C12H14CuN4O5 [C2] was studied in r²SCAN+rVV10 and HSE06, where its elastic constant (C46) equals -0.8 GPa.
Within r²SCAN, MgPdIr2O6 [Cmmm] is found to have a Curie temperature of 166 K, a mean field temperature of 213 K, a Curie Weiss temperature of 213 K and a magnon bandwidth of 230 meV.
Pt4B [I41/amd] was studied in r²SCAN, where its interband ε2 (3 eV) equals 11 and its interband ε2 (5 eV) equals 7.9.
Within r²SCAN+U, AlMnCoO4 [P4122] is found to have an energy above hull of 83 meV/atom and a density of 4.79 g/cm³.
Within r²SCAN, Ni3PdSi4 [P21/m] is found to have an elastic constant (C11) of 282 GPa, an elastic constant (C12) of 161 GPa, an elastic constant (C13) of 104 GPa, an elastic constant (C22) of 219 GPa, an elastic constant (C23) of 154 GPa and an elastic constant (C33) of 249 GPa.
Ga2HgS2Se2 [C2] (P = 1 GPa) was studied in PET-OMat-S (machine-learned potential), where its volume equals 24.7 Å³/atom.
Ga2Al5P6As [R3m] (P = 1 GPa) was studied in SCAN+rVV10, where its calculated band gap equals 1.56 eV.
Zr substituting for Ti (site 3 of 4) in Ti5Nb3CN7 [Cm] (1 in 10) was studied in HSE (remark: doubtful: it includes the strain energy of another functional's geometry), where its substitution energy equals 0.11 eV.